First-principles data

Calculations on TiGeSb in P4/nmm with phonons alone in PBEsol, at 300 K yield a mean free path of electrons at 300 K of 8.7 nm.

With phonons alone in PBEsol, at 300 K, we obtain for Li2NiN in P-3m1 a mean free path of electrons at 300 K of 25.7 nm.

With phonons alone in r2SCAN, at 300 K, we obtain for MoTc2Al in Fm-3m a mean free path of electrons at 300 K of 5.6 nm.

With phonons alone in PBEsol, at 300 K, we obtain for Cd₂CsHg₂La in No. 164 a mean free path of electrons at 300 K of 4.6 nm.